First-principles data

We ran the study of a defect (r2SCAN, against HSE06's band edges) on a F interstitial in MgO [Fm-3m, cubic] and found that its E_f(defect) at EF = (EV + EC)/2 for the most favorable chemical potentials is 4.77 eV and its interstitial formation energy at mid-gap (elemental reference) is 1.44 eV. When interstitial H in CuAlSi2As4 [I-4] is calculated with the study of a defect (r2SCAN, against HSE06's band edges), the E_f(defect) at EF = (EV + EC)/2 for the most favorable chemical potentials is 1.84 eV. We ran the study of a defect (r2SCAN, against HSE06's band edges) on interstitial K in beta-ZnP2 [P21/c] and found that its E_f(defect) at EF = (EV + EC)/2 for the most favorable chemical potentials is 2.00 eV and its interstitial formation energy at mid-gap (elemental reference) is 0.94 eV. We ran the study of a defect (r2SCAN, against HSE06's band edges) on a Mg interstitial in Ca2O3Sr [P-3m1, trigonal] and found that its E_f(defect) at EF = (EV + EC)/2 for the most favorable chemical potentials is 1.13 eV and its interstitial formation energy at mid-gap (elemental reference) is 1.02 eV.